- tetragonal Mg₂₅SnSe₂₇ [I4mm], silver interstitial: r2SCAN+rVV10 partial atomic volume of a single added Ag atom 8.4 Å3, Ag-induced change in net cell magnetic moment (one atom added) 0.00 Bohr magnetons
- monoclinic Li₈Cd₄InSn₂SbTe₁₆ [Pm], silver interstitial: r2SCAN+rVV10 (remark: with one Li atom pushed out of its site) partial atomic volume of a single added Ag atom 7.3 Å3